{"compound": "Ca3PbN", "space_group": "Pm-3m", "method": "PBEsol", "total magnetic moment [μB/formula unit]": 0.00}